DFT results

formula	symmetry	case	method	remark	result
PbCdBr<sub>2</sub>I<sub>2</sub>	C2/m	two-dimensional structure, 3 ML	r²SCAN+D3(BJ)	-	energy of cleavage 0.2 J/m^2
BaSe<sub>2</sub>	C2/c	P incorporated on the Se sublattice	HSE06	-	(+/0) charge transition level above the VBM 0.14 eV; (+/0) charge transition level below the CBM 1.50 eV; (0/-) charge transition level above the VBM 1.26 eV; (0/-) charge transition level below the CBM 0.38 eV
C12H10Cl2HgN2O4	P-1	-	HSE06	-	calculated smallest direct band-gap energy E<sub>g</sub>,dir 3.36 eV; bandgap calculated with spin–orbit coupling (SOC) 3.33 eV; calculated direct band gap with SOC 3.33 eV
hexagonal SrAg<sub>5</sub>(10-10)/monoclinic ZrO<sub>2</sub>(110) interface	-	-	r²SCAN+rVV10	-	minimum distance across the interface d<sub>min</sub> 2.34 Å; interface dipole 0.39 eV
Ti<sub>4</sub>CN<sub>3</sub>	Pm-3m	-	anisotropic Eliashberg theory in PBEsol	-	anisotropic Eliashberg T<sub>c</sub> 4.2 K
cubic AlF<sub>3</sub>	-	F vacancy	r²SCAN with HSE06 band edges	The perfect crystal gains by a distortion that a defect or a carrier set off in another calculation, so it is probably unstable at 0 K, and these numbers are for the undistorted form	full width at half maximum of the emission band at 300 K for hole capture at charge 0 1.05 eV
BiScV<sub>2</sub>O<sub>8</sub>	P-3m1	-	r2SCAN	-	ratio of bulk to shear moduli (K/G) 3.44; v<sub>l</sub> 5.69 km s⁻¹; transverse sound velocity 2.60 km s⁻¹; average speed of sound 2.93 km s⁻¹; Debye temperature 357 K; κ<sub>min</sub> 1.0 W/mK
CoNi<sub>2</sub>Pd	P4/mmm	-	r2SCAN	-	Ni NQCC (absolute value) 2.96 MHz; highest NQR transition frequency for Ni 1.48 MHz; principal component of the electric field gradient at the palladium site 1.54 ×10²¹ V/m²; EFG asymmetry (Pd) 0.00; Pd NQCC (absolute value) 24.6 MHz; highest NQR transition frequency for Pd 7.37 MHz